Simulation summary

lutetium copper oxide LuCuO3 [Pbcm], shear strain of +1.5% between the [010] and [001] directions; HSE06 hybrid DFT; calculated band gap 2.28 eV